Calculated properties

| formula | space group | method | result |
|---|---|---|---|
| zirconium zinc silicide ZrZnSi | P6̄m2, #187 | DFT-r2SCAN | L* 76; redness (a*) 1; yellowness (b*) 0.00; colour coordinate C* (CIELAB) 1 |
| ScCd₃ intermetallic | P6₃/mmc, #194 | DFT-r2SCAN | superconducting critical temperature Tc at μ* = 0.10 0.00 K; superconducting critical temperature Tc at μ* = 0.16 0.00 K |